Simulation summary

* SnSiO₃ (R-3), cell parameters taken from ZnSiO₃: DD-r²SCANH (remark: doubtful: a control may not isolate what it is meant to, or may not be quite as described) theoretical energy gap 1.5 eV
* Zr4CoRh5Sn4 (Pm): HSE06 theoretical energy gap 0.0 eV